Simulation summary

Compound; Space group; System; Method; Surface formation energy [J/m^2]
BaMn2Sb2; I4/mmm; (116) slab; DFT-r2SCAN; 0.6